{"compound": "hexagonal LiZnP", "space_group": "P6₃mc", "method": "DFT-r2SCAN", "formation energy per atom [eV per atom]": -0.61}
{"compound": "orthorhombic LaIrS₃", "space_group": "Cmcm", "method": "DFT-r2SCAN", "formation energy per atom [eV per atom]": -1.45}
{"compound": "orthorhombic Lu₄Ni₂C₄N", "space_group": "Pmm2", "method": "r2SCAN+rVV10", "formation energy per atom [eV per atom]": -0.78}
{"compound": "tetragonal Cs₆K₂O", "space_group": "I4/mmm", "method": "r2SCAN+rVV10", "formation energy per atom [eV per atom]": -0.36}